FrPb2F5 (francium lead fluoride) [I4/mmm] | r²SCAN+rVV10 | E(VB) − E(VB−1): 0.03 eV